At the GGA-PBE level, Rb2PdO2 (Immm) shows a density of 5.49 g/cm³ and a cohesive energy of 3.24 eV/atom.